With r2SCAN meta-GGA, we obtain for Au₃PtSr₄ (#25) a states at Fermi level with spin-orbit coupling of 0.51 per eV per atom.

With r2SCAN meta-GGA, we obtain for Ca2IrSi (Amm2) a states at Fermi level with spin-orbit coupling of 0.44 per eV per atom and a cohesive energy with spin-orbit coupling of 4.43 eV/atom.

With r2SCAN meta-GGA, we obtain for SnZn₂Au₂ (#139) a states at Fermi level with spin-orbit coupling of 0.29 per eV per atom.

Calculations on Al₂AgIr₂CoTi₂ (#115) with r2SCAN meta-GGA yield a states at Fermi level with spin-orbit coupling of 0.56 per eV per atom.

Calculations on Pt₃PdLa₄ (#25) with r2SCAN meta-GGA yield a states at Fermi level with spin-orbit coupling of 0.71 per eV per atom.

Calculations on Sn₃Rh₅ (#55) with r2SCAN meta-GGA yield a states at Fermi level with spin-orbit coupling of 0.69 per eV per atom.

With r2SCAN+U, we obtain for NiSbO₂ (#166) a states at Fermi level with spin-orbit coupling of 0.20 per eV per atom.

Calculations on AuBa₂Se (#59) with r2SCAN+rVV10 yield a states at Fermi level with spin-orbit coupling of 0.52 per eV per atom.

With r2SCAN meta-GGA, we obtain for GaCuIr₂ (#225) a states at Fermi level with spin-orbit coupling of 1.00 per eV per atom.

Calculations on Sr2RhIr3As4 (P-4m2) with r2SCAN meta-GGA yield a states at Fermi level with spin-orbit coupling of 0.43 per eV per atom.

With r2SCAN meta-GGA, we obtain for SnGa₃Ni₂La₂ (#65) a states at Fermi level with spin-orbit coupling of 0.58 per eV per atom.

With r2SCAN+rVV10, we obtain for Ba3Pt2As4 (C2/m) a states at Fermi level with spin-orbit coupling of 0.38 per eV per atom.

With r2SCAN+rVV10, we obtain for TaSe₄At (#2) a states at Fermi level with spin-orbit coupling of 0.41 per eV per atom.

Calculations on Ti₂Zr₃Sb₃ (#193) with r2SCAN meta-GGA yield a states at Fermi level with spin-orbit coupling of 0.92 per eV per atom.

With r2SCAN meta-GGA, we obtain for Al₂IrRhMn₂Ti₂ (#115) a states at Fermi level with spin-orbit coupling of 0.27 per eV per atom and a cohesive energy with spin-orbit coupling of 5.03 eV/atom.

With r2SCAN meta-GGA, we obtain for Pt₄Zr (#74) a states at Fermi level with spin-orbit coupling of 0.56 per eV per atom and a cohesive energy with spin-orbit coupling of 6.07 eV/atom.

With r2SCAN meta-GGA, we obtain for Pt₃La₂GeSi₄ (#115) a states at Fermi level with spin-orbit coupling of 0.28 per eV per atom.

With r2SCAN meta-GGA, we obtain for Al₉Ir₂La (#141) a states at Fermi level with spin-orbit coupling of 0.38 per eV per atom and a cohesive energy with spin-orbit coupling of 4.72 eV/atom.

With r2SCAN meta-GGA, we obtain for RuNbTa₃ (#12) a states at Fermi level with spin-orbit coupling of 0.53 per eV per atom and a cohesive energy with spin-orbit coupling of 7.22 eV/atom.

Calculations on Mn₅CrW₂B₂ (#127) with r2SCAN meta-GGA yield a states at Fermi level with spin-orbit coupling of 0.57 per eV per atom and a cohesive energy with spin-orbit coupling of 4.80 eV/atom.

With r2SCAN meta-GGA, we obtain for HfMnB4 (Cmmm) a states at Fermi level with spin-orbit coupling of 0.24 per eV per atom and a cohesive energy with spin-orbit coupling of 6.34 eV/atom.

Calculations on Bi₄PdRhBa₂ (#38) with r2SCAN+rVV10 yield a states at Fermi level with spin-orbit coupling of 0.38 per eV per atom.

Calculations on Zn₄Au₄Ag (#87) with r2SCAN meta-GGA yield a states at Fermi level with spin-orbit coupling of 0.26 per eV per atom.

With r2SCAN meta-GGA, we obtain for GaTi₂Hf (#63) a states at Fermi level with spin-orbit coupling of 0.91 per eV per atom.